Computed values

crystal & space group & theory & result \\
\hline
Co3Ga2 & P4/mmm & r2SCAN+rVV10 & cell volume (10 atoms) 114.8 Å³ \\
O$_4$SiSn & P2 & PBE & unit-cell volume 285.4 Å³; number of formula units Z 3 \\
monoclinic calcium carbide-III & - & PBEsol & unit cell volume (Z = 4) 188.4 Å³; volume per atom 15.70 Å³ \\
calcium magnesium vanadium oxide (CaMgV$_4$O$_{10}$) & Amm2 & PBEsol & unit cell volume 425.9 Å³; number of atoms in the cell 32 \\